DFT results

RbNaTaBr6 (P-31c)
functional: r2SCAN+rVV10
magnetisation: 0.037 T

ZrSi2/Si(110) Schottky contact
functional: r2SCAN meta-GGA
interface energy: 1.32 J/m²

skutterudite iridium triphosphide (Im-3), hole-type charge carriers
functional: r2SCAN + spin-orbit coupling
remark: The undoped crystal's own electrons and holes change the coefficient by 10 μV/K or more up to 10¹⁸ per cm³ at 600 K and up to 10¹⁹ at 900 K, and the second set's often at heavier doping and lower temperature too. Those values hang on the gap, and on giving electrons and holes the same relaxation time. r2SCAN usually makes a gap too narrow. HSE06 gives these bands a gap of 0.78 eV
Seebeck coefficient at 600 K (doping 1e+18 per cm³): 222 μV/K
Seebeck coefficient at 600 K (doping 1e+19 per cm³): 167 μV/K
Seebeck coefficient at 600 K (doping 1e+20 per cm³): 54 μV/K

hexagonal Ta2AlC(0001) covered by bcc Na(110), coincidence cell 2
functional: r2SCAN+rVV10
work of separation: 1.52 J/m²
shortest distance across: 3.04 Å
contact potential: -2.27 eV

Ac4Rh3 (C2/m)
functional: r2SCAN meta-GGA
mean Bader charge (Ac): 1.27 e
mean Bader charge (Rh): -1.70 e

LiGdGe30Te24Se8 (P1)
functional: r2SCAN+rVV10
volume: 26.5 Å³/atom

Y3Ga9Al2 (Immm)
functional: r2SCAN meta-GGA
nearest neighbours (Ga–Ga): 2.50 Å
nearest neighbours (Ga–Al): 2.62 Å
nearest neighbours (Y–Ga): 3.08 Å

vanadium digermanide (I4/mmm), (100)-oriented surface, t_film = 9.7 Å
functional: r2SCAN meta-GGA
surface energy: 1.84 J/m2